Q: What does SevenNet-l3i5 (machine-learned potential) give for Mn2CoFe3 (Cmmm)?
A: The K$_0$ is 300 GPa.

Q: What does r²SCAN give for the palladium platinum sulfide PdPt$_3$S$_4$ (P4$_2$/m, tetragonal)?
A: The K$_0$ is 155 GPa.